{"compound": "CdGexSi1−xAs2 (x = 0.75)", "space_group": "I-42d", "system": "configurationally random alloy", "method": "HSE06", "calculated bandgap bowing coefficient b [eV]": 0.12}